Simulation summary

## MnGa6 in Cmcm, orthorhombic
LDA results
calculated electronic band gap: 0.00 eV

## WNb in Cmm2, orthorhombic
PBEsol results
calculated electronic band gap: 0.00 eV

## Co9AgCu2 in P-1, triclinic, (001) plane strained biaxially by -1%
PBEsol results
V/N: 11.0 Å³/atom

## kyawthuite (BiSbO4) in C2/c, (100) surface
r²SCAN results
VBM depth below vacuum: 5.62 eV

## Sc4CoGa in C2/c
r²SCAN results
average QTAIM charge of Sc: 1.23 e
average QTAIM charge of Co: -2.44 e
average QTAIM charge of Ga: -2.48 e

## Zn2GaSbO6 in R3, rhombohedral
r²SCAN results
energy above the convex hull: 42 meV/atom
atomization energy per atom: 4.25 eV per atom
density: 6.66 g/cm3
E_form (SOC): -1.710 eV per atom

## CrPoBr in P3m1, trigonal
r²SCAN+rVV10 results
avg. Bader vol. (Cr): 12.5 Å^3
avg. Bader vol. (Po): 38.4 Å^3
avg. Bader vol. (Br): 32.5 Å^3

## CoGa2Al6 in P-62m, hexagonal
r²SCAN results
Tc (μ* = 0.10): 4.3 K
Tc (μ* = 0.16): 2.4 K